Calculated properties

- Ba<sub>3</sub>(BO<sub>3</sub>)<sub>2</sub> (C2/m, no. 12): r²SCAN volume of the unit cell (22 atoms) 345.4 Å³
- V<sub>2</sub>Fe<sub>2</sub>Co<sub>3</sub> (R3m, no. 160): GGA-PBEsol unit-cell volume (hexagonal axes) 236.3 Å³, number of atoms in the cell 21
- Tl<sub>2</sub>TeS<sub>2</sub> (Imm2, no. 44): r²SCAN+rVV10 unit cell volume (10 atoms) 280.3 Å³, volume per atom 28.03 Å³
- B2 TiCo (Pm-3m, no. 221): PW91 unit-cell volume 26.48 Å³, number of atoms in the cell 2
- In<sub>4</sub>AlN<sub>5</sub> (R3m, no. 160): MACE-MPA-0 (machine-learned potential) cell volume V (hexagonal axes) 449.4 Å³, number of formula units Z 3
- CaCd<sub>2</sub>S<sub>3</sub> (Cmmm, no. 65): AM05 unit-cell volume 285.3 Å³, number of formula units Z 2
- Mg4Pt3AuAl2 (C2): r²SCAN cell volume (20 atoms) 353.2 Å³, volume per atom 17.66 Å³
- A15 V<sub>3</sub>Si: r²SCAN unit-cell volume 102.3 Å³, number of atoms in the cell 8
- ordered Mg<sub>0.75</sub>Cd<sub>0.25</sub>Te (Pmn2<sub>1</sub>, no. 31): HSE volume of the conventional unit cell (16 atoms) 547.5 Å³, volume per atom 34.22 Å³
- Na<sub>2</sub>Li<sub>3</sub>Fe<sub>5</sub>O<sub>10</sub> (P-1, no. 2): PBE+U cell volume V 202.4 Å³, number of atoms in the cell 20
- W<sub>2</sub>AlGaSe<sub>8</sub> (Cm, no. 8): revTPSS unit-cell volume 510.0 Å³, number of formula units Z 2, volume per atom 21.25 Å³
- Mg2CuInSe4 (Cm): optB88-vdW volume of the unit cell 424.4 Å³, number of atoms in the cell 16
- InAlS<sub>3</sub> (P6<sub>3</sub>/mmc, no. 194): GGA-PBE conventional cell volume (Z = 2) 211.0 Å³
- CaCd<sub>3</sub>O<sub>4</sub> (Pmmm, no. 47): GGA-PBEsol unit cell volume 104.2 Å³, number of formula units Z 1
- In2Ga3AlN6 (P3m1): SevenNet-l3i5 (machine-learned potential) conventional cell volume (Z = 1) 155.6 Å³
- Cu3Au-type PtCu<sub>3</sub>: EAM (force field) unit cell volume 47.20 Å³, number of atoms in the cell 4
- BiSeCl (Pnma, no. 62): GGA-PBE cell volume V (Z = 4) 350.9 Å³, volume per atom 29.24 Å³
- MgZrZn<sub>2</sub> (Fm-3m, no. 225): HSE unit cell volume (16 atoms) 283.7 Å³
- AlAsO4 (Cmmm): GGA-PBEsol cell volume V 108.1 Å³, number of formula units Z 2
- LiCrH<sub>2</sub> (C2/m, no. 12): r²SCAN unit cell volume 137.0 Å³, number of atoms in the cell 16
- SnSb<sub>4</sub>Se<sub>7</sub> (P-3m1, no. 164): rVV10 unit cell volume (12 atoms) 339.0 Å³
- Pd<sub>3</sub>B (P6<sub>3</sub>22, no. 182): TM unit cell volume (Z = 2) 104.4 Å³, volume per atom 13.06 Å³
- RhPt3 (I4/mmm): r²SCAN conventional cell volume 119.2 Å³, number of atoms in the cell 8
- Zr<sub>2</sub>Nb<sub>2</sub>CN<sub>3</sub> (Cmmm, no. 65): PET-OMat-S (machine-learned potential) volume of the conventional unit cell (16 atoms) 188.6 Å³
- Cu<sub>7</sub>MgGe<sub>8</sub>O<sub>24</sub> (P2/m, no. 10): r²SCAN unit cell volume (Z = 1) 487.2 Å³
- NbNiCo<sub>2</sub> (P4/mmm, no. 123): PET-OMat-S (machine-learned potential) volume of the unit cell (Z = 1) 48.76 Å³, volume per atom 12.19 Å³
- Ba<sub>3</sub>MoO<sub>6</sub> (P2<sub>1</sub>/c, no. 14): r²SCANh unit cell volume 335.4 Å³, number of formula units Z 2
- RbAgF<sub>2</sub> (R-3m, no. 166): vdW-DF2 cell volume V (hexagonal axes) 308.2 Å³, number of atoms in the cell 12, volume per atom 25.68 Å³
- ZrTiSi4 (Pm): GGA-PBEsol unit cell volume (6 atoms) 90.88 Å³, volume per atom 15.15 Å³
- TmMn<sub>4</sub>Ge<sub>2</sub> (Cmmm, no. 65): r²SCAN cell volume V 238.3 Å³, number of formula units Z 2, volume per atom 17.02 Å³
- CuCoScF<sub>7</sub> (C222<sub>1</sub>, no. 20): r²SCAN+U volume of the unit cell 486.4 Å³, number of formula units Z 4, volume per atom 12.16 Å³
- V<sub>2</sub>Re<sub>3</sub>CoGa<sub>2</sub> (R3m, no. 160): GGA-PBEsol volume of the conventional unit cell (hexagonal axes) 319.8 Å³, number of formula units Z 3